DFT results

KCuBi2O6 in R32; SevenNet-l3i5 (machine-learned potential); unit cell volume (hexagonal axes) 431.2 Å³; number of atoms in the cell 30
Cd1 Hg3 Mg1 S5 in Imm2; r2SCAN+D4; volume of the unit cell 498.0 Å³; number of atoms in the cell 20
Eu1 Np1 O4 in C2/c; r2SCAN; volume of the conventional unit cell (Z = 4) 323.3 Å³
Cu2 Ta1 in I4/mmm; optB88-vdW; unit cell volume 84.39 Å³; number of atoms in the cell 6